{"compound": "Al3InMg2O8", "space_group": "C2/m", "system": "neutral V_Al center (6-fold site), simulation box of 28 atoms", "method": "B3PW91", "computed widest DOS gap near the Fermi level EF [eV]": 3.596, "computed highest occupied to lowest unoccupied eigenvalue gap [eV]": 0.000, "net spin magnetic moment per cell [μB]": 3, "highest spin moment of any atom [μB]": 0.564}